Calculated properties

[r²SCAN] half-Heusler LuPtSb [F-43m]: max-to-min anisotropy ratio of the phonon thermal conductivity at room temperature from r²SCAN BTE calculations = 1.00, lowest directional κ_L at room temperature (r2SCAN, phonon BTE) = 7.93 W/m-K, average frequency-normalised phonon linewidth at room temperature (Boltzmann transport, r2SCAN) = 0.7 %, largest principal value of the r2SCAN BTE lattice thermal conductivity tensor at room temperature = 7.93 W/m-K, κ-weighted median phonon MFP (r2SCAN, BTE, 300 K) = 36.2 nm, mean κ_lat at room temperature with no phonon–isotope scattering (r2SCAN phonon BTE) = 7.97 W/m-K